1. AgAl3As2Te2 in P-4m2, Sr_{Ag} center, in the growth that favours it most: r2SCAN+rVV10 with HSE06 band edges formation energy (EF = Eg/2) 2.08 eV